Calculations on NiNa5O2S (space group P4/mmm) with r²SCAN yield an electron density of states mass of 20 m_e, an effective density of conduction states at 300 K of 2.2e+21 per cm³, a distance to the next conduction band of its spin of 0.33 eV, a hole mass of 30 m_e, a hole density of states mass of 14 m_e and an effective density of valence states at 300 K of 1.3e+21 per cm³.

With r²SCAN, we obtain for YSbO2S (space group P21/m) an electron density of states mass of 1.6 m_e, an effective density of conduction states at 300 K of 5.1e+19 per cm³, a distance to the next conduction band of 0.27 eV, a hole mass of 0.94 m_e, a hole density of states mass of 1.7 m_e and an effective density of valence states at 300 K of 5.4e+19 per cm³.

Calculations on La3Zn2Sb3O14 (space group R-3m) with r²SCAN yield an electron density of states mass of 0.38 m_e, an effective density of conduction states at 300 K of 6e+18 per cm³, a distance to the next conduction band of 1.10 eV, a hole mass of 1.7 m_e, a hole density of states mass of 3.3 m_e and an effective density of valence states at 300 K of 1.5e+20 per cm³.

Calculations on K2Cd(TeO3)2 (space group R-3m) with r²SCAN yield an electron density of states mass of 7.6 m_e, an effective density of conduction states at 300 K of 5.2e+20 per cm³, a distance to the next conduction band of 0.50 eV, a hole mass of 9.3 m_e, a hole density of states mass of 17 m_e and an effective density of valence states at 300 K of 1.8e+21 per cm³.

With r²SCAN+rVV10, we obtain for RbAuPSeS2 (space group C2/m) an electron density of states mass of 0.71 m_e, an effective density of conduction states at 300 K of 1.5e+19 per cm³, a distance to the next conduction band of 0.54 eV, a hole mass of 1.1 m_e, a hole density of states mass of 1.3 m_e and an effective density of valence states at 300 K of 3.9e+19 per cm³.

With r²SCAN, we obtain for Y3MgAlS7 (yttrium magnesium aluminum sulfide) (space group P63) an electron density of states mass of 4.0 m_e, an effective density of conduction states at 300 K of 2e+20 per cm³, a distance to the next conduction band of 0.00 eV, a hole mass of 1.1 m_e, a hole density of states mass of 1.6 m_e and an effective density of valence states at 300 K of 5.1e+19 per cm³.

With r²SCAN, we obtain for Li6Np2O7 (lithium neptunium oxide) (space group P-1) an electron density of states mass of 13 m_e, an effective density of conduction states at 300 K of 1.2e+21 per cm³, a distance to the next conduction band of its spin of 0.09 eV, a hole mass of 32 m_e, a hole density of states mass of 19 m_e and an effective density of valence states at 300 K of 2.1e+21 per cm³.

With r²SCAN, we obtain for NaLiTlF5 (sodium lithium thallium fluoride) (space group C2/c) an electron density of states mass of 0.84 m_e, an effective density of conduction states at 300 K of 1.9e+19 per cm³, a distance to the next conduction band of 1.50 eV, a hole mass of 8.6 m_e, a hole density of states mass of 16 m_e and an effective density of valence states at 300 K of 1.6e+21 per cm³.